According to HSE06, Ca2EuLa3Zn3In3 in Imm2 has a volume of 28.9 Å³/atom.